According to r2SCAN+rVV10, La5Se5S2 [C2/m] has a cell volume V (24 atoms) of 694.1 Å³ and a volume per atom of 28.92 Å³.